Simulation summary

Crystal	Space group	Method	Magnetization M [Bohr magnetons per atom]
AgF8YZr	C2/c, #15	HSE06 hybrid DFT	0.0